{"formula": "MnIr3Ga4", "sg": "Im-3m", "xc": "PET-OMat-S (machine-learned potential)", "remark": "not the ground state", "conventional cell volume [Å³]": 222.2, "number of formula units Z": 2, "volume per atom [Å³]": 13.89}
{"formula": "C15 CaAl2", "xc": "MS2", "conventional cell volume (24 atoms) [Å³]": 506.2}
{"formula": "Sc4HfZrN4", "sg": "C2/m", "xc": "DFT (r2SCAN)", "cell volume V [Å³]": 281.3, "number of atoms in the cell": 20}
{"formula": "c-boron nitride", "xc": "optB88-vdW", "unit-cell volume (8 atoms) [Å³]": 47.68}
{"formula": "La4Mg7Si6", "sg": "C2/m", "xc": "DFT (r2SCAN)", "cell volume V [Å³]": 795.9, "number of atoms in the cell": 34}
{"formula": "Cr2MnPt9", "sg": "P4/mmm", "xc": "DFT (r2SCAN)", "unit cell volume (Z = 1) [Å³]": 178.4}
{"formula": "Sc5Mg2Ni2Pd", "sg": "P4/mbm", "xc": "DFT (r2SCAN)", "unit-cell volume (20 atoms) [Å³]": 393.2}
{"formula": "Cs2RuBr2Cl4", "sg": "I4/mmm", "xc": "vdW-DF2", "unit cell volume [Å³]": 589.0, "number of atoms in the cell": 18}
{"formula": "Zr5Ni2Pt", "sg": "P-4m2", "xc": "SevenNet-0 (machine-learned potential)", "conventional cell volume (Z = 1) [Å³]": 146.1, "volume per atom [Å³]": 18.26}
{"formula": "NaAgAu2Se2", "sg": "C2/m", "xc": "DFT-PBEsol", "unit cell volume [Å³]": 303.2, "number of formula units Z": 2}
{"formula": "In5C3N", "sg": "P6_3mc", "xc": "PET-MAD-S 1.6+D3(BJ) (machine-learned potential)", "unit cell volume (Z = 2) [Å³]": 297.0}
{"formula": "Li4ZrTiSi2O10", "sg": "P4mm", "xc": "rigid-ion Morse (force field)", "remark": "doubtful: it relaxed to a cell whose proportions differ from the given one's by over 8%", "volume of the conventional unit cell [Å³]": 186.3, "number of formula units Z": 1}